First-principles data

formula & symmetry & method & remark & result \\
\hline
ZnWN2 & P63/mmc & r²SCANh & - & volume of the conventional unit cell 78.00 Å³; number of atoms in the cell 8 \\
InAl3N4 & P3m1 & GGA-PBEsol & - & cell volume 93.16 Å³; number of formula units Z 1 \\
Sc2Al3BN6 & Cm & GGA-PBEsol & - & unit-cell volume (24 atoms) 256.7 Å³; volume per atom 10.69 Å³ \\
Ca2RhSnO6 & P21/c & r2SCAN meta-GGA & - & unit-cell volume (Z = 2) 237.2 Å³ \\
CdHgZnTe3 & Imm2 & GGA-PBE & - & volume of the conventional unit cell (Z = 2) 409.2 Å³ \\
Ag3PO4 & P-43n & HSE06 hybrid DFT & - & unit cell volume 222.4 Å³; number of atoms in the cell 16; volume per atom 13.90 Å³ \\
Cu5S2Cl3 & Cm & r2SCAN meta-GGA & - & cell volume (20 atoms) 376.6 Å³; volume per atom 18.83 Å³ \\
La2SbCl2 & P-3m1 & r²SCAN+rVV10 & - & unit cell volume (5 atoms) 150.8 Å³; volume per atom 30.15 Å³ \\
Sc2InGaN4 & R3m & PET-OMAD-S (machine-learned potential) & - & unit cell volume (hexagonal axes, 24 atoms) 265.6 Å³; volume per atom 11.07 Å³ \\
EuTiO3 & Pm-3m & HSE06+D3 & - & conventional cell volume 57.50 Å³; number of formula units Z 1; volume per atom 11.50 Å³ \\
γ-Na2ZrF6 & - & r2SCAN meta-GGA & - & cell volume V (36 atoms) 473.4 Å³; volume per atom 13.15 Å³ \\
Ba2MgZnAl & Cm & GGA-PBEsol & - & cell volume (10 atoms) 305.4 Å³ \\
FePb2 & P42/mnm & SevenNet-0 (machine-learned potential) & not the ground state & volume of the conventional unit cell 143.8 Å³; number of atoms in the cell 6 \\
BaRh4Sn6 & I-42m & PET-OMAD-S (machine-learned potential) & - & conventional cell volume 471.9 Å³; number of atoms in the cell 22 \\
HfMn2Zn3 & P4/mmm & HSE06 hybrid DFT & not the ground state & unit cell volume 99.10 Å³; number of atoms in the cell 6; volume per atom 16.52 Å³ \\
Ca4La2AlInO2 & I4/mmm & HISS & - & unit cell volume 479.7 Å³; number of formula units Z 2; volume per atom 23.98 Å³ \\
rock-salt LiBr & Fm-3m & r²SCAN+rVV10 & - & cell volume (8 atoms) 161.0 Å³ \\
Mn5Fe3Si16 & Cm & r2SCAN meta-GGA & - & unit-cell volume 607.7 Å³; number of atoms in the cell 48; volume per atom 12.66 Å³ \\
GaAl5P2As4 & Cm & MACE-MPA-0+D3(BJ) (machine-learned potential) & - & unit cell volume 523.9 Å³; number of formula units Z 2 \\
LaIr3Si2 & P6/mmm & GGA-PBEsol & - & cell volume (Z = 1) 99.26 Å³ \\
spinel MnCr2O4 & - & r²SCAN+U & - & conventional cell volume 603.1 Å³; number of formula units Z 8 \\
Ti2V3CrB2C4 & Pmmn & r2SCAN meta-GGA & - & cell volume V 221.3 Å³; number of atoms in the cell 24 \\
MnPd5 & P-62m & GGA-PBEsol & not the ground state & conventional cell volume (Z = 1) 86.86 Å³ \\
Ta2MnIn & P4/mmm & GGA-PBEsol & - & unit cell volume 66.44 Å³; number of atoms in the cell 4; volume per atom 16.61 Å³ \\
Ca3Pd4Bi8 & Pbam & r²SCAN+rVV10 & - & cell volume (Z = 2) 771.3 Å³ \\
Li2TaNbO6 & C2/m & GGA-PBEsol & - & cell volume V 476.7 Å³; number of formula units Z 4; volume per atom 11.92 Å³ \\
ScTi2VO6 & R-3 & r2SCAN meta-GGA & - & unit cell volume (hexagonal axes) 642.6 Å³; number of atoms in the cell 60; volume per atom 10.71 Å³ \\
YTi3B8 & P6/mmm & r2SCAN meta-GGA & - & unit cell volume (Z = 1) 111.7 Å³; volume per atom 9.310 Å³ \\
Ga2PSb & Cm & MACE-MPA-0 (machine-learned potential) & - & conventional cell volume 401.4 Å³; number of atoms in the cell 16 \\
MnGaRuO6 & P42nm & r²SCAN+U & - & unit cell volume 179.5 Å³; number of atoms in the cell 18 \\
Sr3Co2O6 & I4/mmm & PET-OMat-S (machine-learned potential) & - & cell volume (Z = 2) 304.5 Å³; volume per atom 13.84 Å³ \\
CdZn3Se2STe & Cm & r²SCANh & - & cell volume 395.5 Å³; number of formula units Z 2; volume per atom 24.72 Å³ \\